Simulation summary

With DFT (r2SCAN), we obtain for Mo5C2 (space group C2/c) a reflectance at 450 nm of 56 %, a reflectance at 550 nm of 56 %, a reflectance at 633 nm of 58 % and a reflectance at 650 nm of 58 %.

Calculations on TbCo2B2 (space group I4/mmm) with DFT (r2SCAN) yield a reflectance at 450 nm of 41 %, a reflectance at 550 nm of 49 %, a reflectance at 633 nm of 50 % and a reflectance at 650 nm of 51 %.

Calculations on intermetallic YMgNi₂Ga₂ (space group P-3m1) with DFT (r2SCAN) yield a reflectance at 450 nm of 44 %, a reflectance at 550 nm of 54 %, a reflectance at 633 nm of 61 % and a reflectance at 650 nm of 62 %.

Calculations on intermetallic Pd₄Ag₃Au (space group I4/mmm) with DFT (r2SCAN) yield a reflectance at 450 nm of 50 %, a reflectance at 550 nm of 54 %, a reflectance at 633 nm of 59 % and a reflectance at 650 nm of 60 %.